First-principles data

WC run on infinite-layer LaNiO2 finished: unit cell volume = 51.11 Å³, number of atoms in the cell = 4
PET-OMat-S (machine-learned potential) run on TaNb2Al12 (Cm) finished: volume of the conventional unit cell = 512.3 Å³, number of atoms in the cell = 30
PBE run on Fe3Co3Ni4 (P4mm) finished: unit-cell volume (Z = 1) = 111.4 Å³
r2SCAN+rVV10 run on monoclinic HfGeF8 (C2/c) finished: cell volume (Z = 4) = 468.8 Å³, volume per atom = 11.72 Å³
r2SCAN run on SrCe(AsO4)2 (I-4m2) finished: cell volume (Z = 2) = 341.8 Å³
PBEsol run on rocksalt NaBr (Fm-3m) finished: volume of the unit cell (8 atoms) = 208.6 Å³, volume per atom = 26.07 Å³
r2SCAN run on Ag2US3 (C2/m) finished: volume of the unit cell (Z = 4) = 552.2 Å³
r2SCAN+U+rVV10 run on monoclinic Rb2CoI4 (P21/m) finished: unit cell volume = 589.4 Å³, number of atoms in the cell = 14